Simulation summary

- AlRhO₃ [R3̄], ion: Cu, by: interstitial, directions: 1: a search for hops corrected in HSE06 (with a learned potential, which alone relaxed some or all structures) E_m (Cu_i, lowest-barrier path, HSE06) 2.37 eV